Q: What does r2SCAN+rVV10 give for a-B8C87N5 (density 2.814 g/cm³) (remark: a learned potential made the glass)?
A: The Young's modulus is 493 GPa, the mean coordination is 3.44, the mean bond length is 1.503 Å, the formation energy is 0.516 eV/atom and the pressure is 6.3 GPa.